First-principles data

## Bi3SbSe6 [R3m]
PET-MAD-S 1.6+D3(BJ) (machine-learned potential) results
unit cell volume (hexagonal axes, Z = 3): 849.8 Å³

## Mg3Sb2 (magnesium antimonide) [No. 164]
LAK results
cell volume V: 134.3 Å³
number of atoms in the cell: 5
volume per atom: 26.86 Å³

## CaZrO3 [Imma]
PBE+U results
unit cell volume (Z = 4): 267.8 Å³

## Ru6Zn4SiGe [No. 12]
r2SCAN+SOC results
conventional cell volume: 317.9 Å³
number of formula units Z: 2

## Ni6AsSe2 [No. 189]
PBEsol results
conventional cell volume: 111.9 Å³
number of atoms in the cell: 9

## PbS3 [No. 11]
r2SCAN+rVV10 results
cell volume: 203.4 Å³
number of formula units Z: 2
volume per atom: 25.42 Å³

## Ti2MnTe6 [No. 12]
r2SCAN+rVV10 results
unit cell volume (Z = 2): 489.4 Å³

## Na4CaSi2Te6 [No. 5]
r2SCAN+rVV10 results
unit cell volume (Z = 2): 781.8 Å³

## MnCo4Al2In [No. 47]
r²SCAN results
remark: doubtful
cell volume (8 atoms): 99.94 Å³

## Ag2Au2TeSe [No. 38]
SevenNet-0 (machine-learned potential) results
unit cell volume: 301.8 Å³
number of formula units Z: 2

## Sr2SnTe3Se [No. 40]
r2SCAN+rVV10 results
cell volume (28 atoms): 987.9 Å³

## SrCa2Ga [P4/mmm]
OFR2 results
unit cell volume (Z = 1): 138.2 Å³

## CsHTe [No. 11]
BEEF-vdW results
cell volume (Z = 2): 260.5 Å³

## LiBaF3 [Pm-3m]
PBE+D4 results
volume of the unit cell: 65.09 Å³
number of atoms in the cell: 5
volume per atom: 13.02 Å³

## Ga7N5As2 [No. 160]
HSE06 results
cell volume (hexagonal axes, 42 atoms): 621.3 Å³
volume per atom: 14.79 Å³

## SnZnSSe [No. 156]
rev-vdW-DF2 results
unit-cell volume: 207.9 Å³
number of atoms in the cell: 8
volume per atom: 25.99 Å³

## SnO2 (tin dioxide) [No. 70]
SevenNet-0 (machine-learned potential) results
cell volume V: 1127 Å³
number of atoms in the cell: 48

## Ag2Al [No. 189]
r²SCAN results
cell volume (9 atoms): 148.0 Å³

## Heusler NbNi2Ga [No. 225]
r2SCAN+rVV10 results
volume of the unit cell (16 atoms): 207.1 Å³
volume per atom: 12.94 Å³

## LaCr2B6 [No. 71]
r²SCAN results
unit cell volume (18 atoms): 171.7 Å³
volume per atom: 9.538 Å³

## Ag5CuBr12 [No. 2]
r2SCAN+U+rVV10 results
volume of the unit cell: 493.0 Å³
number of formula units Z: 1

## HfP2O6Cl2 [No. 164]
SevenNet-0+D3(BJ) (machine-learned potential) results
unit cell volume (Z = 1): 173.9 Å³
volume per atom: 15.81 Å³

## zincblende gallium nitride
PBE results
cell volume V (Z = 4): 94.19 Å³

## Pr(ClO3)3·2H2O [No. 19]
r2SCAN+rVV10 results
cell volume V: 913.5 Å³
number of atoms in the cell: 76